Calculated properties

Cs<sub>2</sub>AgTaTe<sub>4</sub> [Fddd]
functional: r2SCAN+rVV10
conventional cell volume (64 atoms): 2573 Å³

Ge<sub>6</sub>Si<sub>3</sub>C [R3m]
functional: r²SCAN
conventional cell volume (hexagonal axes): 594.4 Å³
number of atoms in the cell: 30

Sn<sub>5</sub>SSe<sub>3</sub>Te [I4mm]
functional: MACE-MPA-0 (machine-learned potential)
conventional cell volume: 571.8 Å³
number of formula units Z: 2
volume per atom: 28.59 Å³

sodium indate [R-3m]
functional: PBE+D4
conventional cell volume (hexagonal axes, 12 atoms): 151.6 Å³

ReMoTe<sub>4</sub> [P-6m2]
functional: rev-vdW-DF2
conventional cell volume: 152.9 Å³
number of atoms in the cell: 6

CsCaTaO4 [P21/m]
functional: r²SCAN
conventional cell volume (14 atoms): 224.8 Å³

Y<sub>3</sub>Ga<sub>5</sub>O<sub>12</sub> garnet
functional: r2SCANh
conventional cell volume (Z = 8): 1838 Å³

Hf<sub>3</sub>RhFe<sub>2</sub>Al<sub>3</sub> [P-62m]
functional: PBEsol
conventional cell volume: 139.8 Å³
number of atoms in the cell: 9

Pb<sub>2</sub>ThHfS<sub>6</sub> [P2<sub>1</sub>/c]
functional: r2SCANh
conventional cell volume: 505.8 Å³
number of atoms in the cell: 20
volume per atom: 25.29 Å³

In2Al5As4P3 [R3m]
functional: r²SCAN
conventional cell volume (hexagonal axes): 979.7 Å³
number of formula units Z: 3

Ga2Cu [P-3m1]
functional: PET-OMat-S (machine-learned potential)
conventional cell volume (3 atoms): 47.17 Å³
volume per atom: 15.72 Å³

Be<sub>2</sub>Sn<sub>3</sub>Se<sub>3</sub>S<sub>3</sub>Cl<sub>4</sub> [P-1]
functional: r²SCAN
conventional cell volume: 900.0 Å³
number of formula units Z: 2
volume per atom: 30.00 Å³